Calculated properties

* trigonal Ba5Ta4O15(01-11) slab [P-3m1], Ba termination above O, from the bulk band edges: HSE06 surface electron affinity 1.00 eV
* ZrSe3, 2D sheet, ε_biax = +4.8% in plane: SCAN electron affinity 4.50 eV
* monoclinic BaCaCrF7(001) slab [P2/c], 3 F termination above Ba, from the bulk band edges: r2SCAN+U surface electron affinity 1.95 eV
* Ag2HfTe3 [C2/m], (20-1) surface, ending in Te over Te and HfTe, from the bulk band edges: HSE06 surface electron affinity 4.20 eV
* Gd3NbO7 [Cmcm], (001) surface, ending in 2 O over GdNb, from the bulk band edges: HSE06 surface electron affinity 1.59 eV
* TlHgCl3 [Pnma], (100) surface, 9.1 Å film: HISS surface electron affinity 3.42 eV
* tetragonal HfWO4(100) slab [P4/nmm], film 3.5 angstroms in thickness: LDA surface electron affinity 3.68 eV
* Er3CuSiS7 [P63], (10-10) surface, ending in S over S and Er, from the bulk band edges: r²SCAN (remark: 4f levels left out) surface electron affinity 3.69 eV